MS2 predicts that orthorhombic BaO3Pb has a unit-cell volume of 318.0 Å³ and a number of atoms in the cell of 20.

r²SCAN gives Ga3La10Sb3 (P-62m) a volume of the conventional unit cell of 525.3 Å³ and a number of atoms in the cell of 16.

PBEsol gives hexagonal Si2V a unit cell volume of 112.0 Å³ and a number of formula units Z of 3.

PBE+U predicts that BaLuNi2O5 (P4/mmm) has a unit cell volume of 112.7 Å³, a number of formula units Z of 1 and a volume per atom of 12.52 Å³.

PBEsol gives OPb (Fm-3m) a unit-cell volume (Z = 4) of 138.8 Å³.

r2SCAN+U+rVV10 gives NaMn2O3(OH) (P-1) a volume of the unit cell of 168.5 Å³ and a number of atoms in the cell of 16.

r2SCAN0 predicts that fluorite-type BaF2 has a volume of the unit cell (Z = 4) of 235.4 Å³.

PET-MAD-S 1.6 (machine-learned potential) predicts that BaAgIn6 (P4/mmm) has a volume of the conventional unit cell of 220.7 Å³ and a number of formula units Z of 1.

PET-OMAD-S (machine-learned potential) gives CuInTe2 (I-42d) a cell volume V of 475.9 Å³, a number of formula units Z of 4 and a volume per atom of 29.74 Å³.

r²SCAN gives BaZrN2 (P4/nmm) a unit cell volume of 146.2 Å³ and a number of formula units Z of 2.

r2SCAN+rVV10 predicts that I5LiRbY (C2/c) has a volume of the conventional unit cell (32 atoms) of 1349 Å³.

MACE-MPA-0 (machine-learned potential) predicts that ordered Hg0.375Zn0.625S0.625Se0.375 (P3m1) has a unit cell volume of 381.9 Å³ and a number of atoms in the cell of 16.

r²SCAN predicts that LuAlSeS2 (R3m) has a unit-cell volume (hexagonal axes, Z = 3) of 365.6 Å³.

r2SCAN+U+rVV10 gives InCrBr7 (P-1) a cell volume (18 atoms) of 616.1 Å³ and a volume per atom of 34.23 Å³.

PBEsol gives Sb (P6/mmm) a volume of the unit cell of 27.88 Å³ and a number of atoms in the cell of 1.

PET-OMat-S (machine-learned potential) gives Bi2S3Sb (P-3m1) a unit cell volume (6 atoms) of 148.0 Å³.

PBEsol gives HgMn3S2Te2 (Cm) a volume of the unit cell (32 atoms) of 779.6 Å³.

PBEsol predicts that CaF6InV (P312) has a cell volume (Z = 1) of 157.0 Å³.

optB86b-vdW gives Ta (Im-3m) a volume of the conventional unit cell (2 atoms) of 35.91 Å³ and a volume per atom of 17.95 Å³.

r²SCAN predicts that RbKSnCl6 (I-4) has a unit-cell volume of 517.8 Å³ and a number of atoms in the cell of 18.

r2SCAN+rVV10 predicts that Ba2GaTiS5 (Cmc21) has a unit cell volume (36 atoms) of 873.0 Å³.

r2SCAN+rVV10 gives Rb2La(N3)Te2 (P-3m1) a unit-cell volume (Z = 1) of 257.8 Å³ and a volume per atom of 32.22 Å³.

SevenNet-l3i5 (machine-learned potential) gives GdNi2P2 (I4/mmm) a conventional cell volume (10 atoms) of 143.0 Å³.

PBE predicts that Au7Mo (Im-3m) has a volume of the conventional unit cell of 289.0 Å³, a number of formula units Z of 2 and a volume per atom of 18.07 Å³.